Computed values

r2SCAN+rVV10 predicts that Ama2 Sr2GeSe4(010) on P2/c ScNbO4(110) has a work of separation of 0.673 J/m², a shortest distance across of 2.41 Å and an interface dipole of -0.120 eV.
r2SCAN+rVV10 predicts that Fm-3m Co(110) on Pnnm Ti2Se(100) has a work of separation of 3.82 J/m², a shortest distance across of 2.43 Å and a contact potential of 0.85 eV.
r2SCAN+rVV10 gives P42/mnm RuO2(101) on Pnma Cr3C(010) a work of separation of 5.75 J/m², a shortest distance across of 1.86 Å and a contact potential of 0.61 eV.
r2SCAN+rVV10 gives cubic cadmium selenide (110)/wurtzite-derived Mg2PN3 (100) a work of separation of 0.62 J/m², a shortest distance across of 2.27 Å and an interface dipole of 1.70 eV.
r2SCAN+rVV10 predicts that γ′-Cu3Al (100)/B2 YAg (111) has a work of separation of 2.49 J/m², a shortest distance across of 2.60 Å and a contact potential of 1.54 eV.
r2SCAN+rVV10 predicts that iridium (001)/SnO2-ended barium stannate (001) (remark: this method failed a lab check: a work of adhesion's change between two substrates) has a work of separation of 2.33 J/m², a work of adhesion (at most twice the metal's surface energy) of 2.33 J/m² and a contact angle of 110 degrees.
r2SCAN+rVV10 predicts that CsCl-type thorium monotelluride (110)/orthorhombic cobalt monoboride (210) has a work of separation of 2.98 J/m², a shortest distance across of 2.56 Å and a contact potential of -2.75 eV.
r2SCAN+rVV10 gives sodium (110)/TaN-ended ditantalum nitride (−12−11) a work of separation of 1.12 J/m², a work of adhesion (at most twice the metal's surface energy) of 0.53 J/m², a contact angle of 0 degrees and a spacing of 2.62 Å.
r2SCAN+rVV10 predicts that tetragonal bismuth oxyselenide (112)/orthorhombic AlInN2 (110) [wurtzite (10-10)] has a work of separation of 1.95 J/m², a shortest distance across of 1.83 Å and an interface dipole of -0.48 eV.
r2SCAN+rVV10 predicts that CuPd (110)/lanthanum aluminate (11−20) (remark: this method failed a lab check: a work of adhesion's change between two substrates) has a work of separation of 1.41 J/m², a work of adhesion (at most twice the metal's surface energy) of 1.41 J/m² and a contact angle of 106 degrees.
r2SCAN+rVV10 gives Fm-3m Rh(111) on I4/mcm CuAl2(110) a work of separation of 4.73 J/m², a shortest distance across of 2.31 Å and a contact potential of 0.716 eV.
r2SCAN+rVV10 predicts that Im-3m W(100) on P41212 Ti5Si4(001) has a work of separation of 5.30 J/m², a shortest distance across of 2.46 Å and a contact potential of 0.40 eV.
r2SCAN+rVV10 predicts that P4/mbm Hf3Si2(110) on Pnma Ca2Si(001) (remark: this method failed a lab check: work of separation) has a work of separation of 2.22 J/m².
r2SCAN+rVV10 gives tetragonal tin (100)/orthorhombic barium metasilicate (001) (remark: this method failed a lab check: work of separation) a work of separation of 0.553 J/m².
r2SCAN+rVV10 predicts that cubic gallium arsenide (110)/rhombohedral bismuth ferrite (11-20) has a work of separation of 1.39 J/m², a shortest distance across of 1.87 Å and an interface dipole of 0.127 eV.
r2SCAN+rVV10 predicts that monoclinic protactinium oxytribromide (001)/cubic gallium arsenide (110) has a work of separation of 0.12 J/m², a shortest distance across of 3.12 Å and an interface dipole of 0.24 eV.